Simulation summary

With DFT (r2SCAN), we obtain for triclinic Mn₂O₁₂Rb₅ (P1̄, #2) a volume of the unit cell of 346.9 Å³ and a number of atoms in the cell of 19.
Calculations on tetragonal intermetallic V₄MoAl (P4/mmm, #123) with r2SCAN+SOC yield a volume of the unit cell (Z = 1) of 83.37 Å³.
With r2SCAN+rVV10, we obtain for tetragonal Ba₂Cl₂Cu₃O₄ (I4/mmm, #139) a volume of the unit cell (Z = 2) of 416.2 Å³.
Calculations on orthorhombic ordered Ta₁.₅Nb₁.₅S₂ (Amm2, #38) with rVV10 yield a volume of the unit cell of 366.1 Å³ and a number of atoms in the cell of 20.
With r2SCAN+U, we obtain for monoclinic CFeLi₃O₇P (P2₁/m, #11) a volume of the unit cell of 265.2 Å³ and a number of formula units Z of 2.
With hybrid DFT (HSE06), we obtain for orthorhombic Ag₂PS₃ (P2₁2₁2₁, #19) a volume of the unit cell of 1082 Å³, a number of atoms in the cell of 48 and a volume per atom of 22.54 Å³.
With HSE06+D3, we obtain for bütschliite C₂CaK₂O₆ a volume of the unit cell (hexagonal axes, 33 atoms) of 442.2 Å³.
With DFT-PBEsol, we obtain for galena (PbS) (Fm-3m) a volume of the unit cell (8 atoms) of 205.5 Å³.
Calculations on triclinic manganese fluoride MnF₆ (P1̄, #2) with r2SCAN+U yield a volume of the unit cell (Z = 1) of 85.12 Å³.
Calculations on tetragonal potassium manganese phosphide KMnP (P4/nmm, #129) with DFT (r2SCAN) yield a volume of the unit cell (6 atoms) of 136.7 Å³ and a volume per atom of 22.78 Å³.
With DFT (r2SCAN), we obtain for YAlN2 (C2/m) a volume of the unit cell (16 atoms) of 223.5 Å³.
Calculations on cubic GeS (Fm3̄m, #225) with MS2 yield a volume of the unit cell of 155.7 Å³, a number of atoms in the cell of 8 and a volume per atom of 19.46 Å³.
With DFT (LDA), we obtain for tetragonal intermetallic Ca₂AgIn (P4/mmm, #123) a volume of the unit cell of 97.86 Å³ and a number of atoms in the cell of 4.
Calculations on monoclinic lanthanum yttrium bismuth telluride LaY₂BiTe₂ (C2/m, #12) with DFT-PBEsol yield a volume of the unit cell (12 atoms) of 365.3 Å³ and a volume per atom of 30.44 Å³.
With DFT (r2SCAN), we obtain for tetragonal intermetallic Pt₆AgSn (P4/mmm, #123) a volume of the unit cell of 127.7 Å³ and a number of formula units Z of 1.
With DFT (r2SCAN), we obtain for Pb4RhSb3O13 (R3m) a volume of the unit cell (hexagonal axes) of 871.9 Å³, a number of atoms in the cell of 63 and a volume per atom of 13.84 Å³.